Computed values

ordered Ta₀.₅Nb₀.₅C (space group P-3m1); SevenNet-l3i5 (machine-learned potential); unit cell volume (4 atoms) 47.92 Å³
NaSrPbNbO6 (space group F-43m); MACE-MPA-0 (machine-learned potential); unit cell volume 575.0 Å³; number of atoms in the cell 40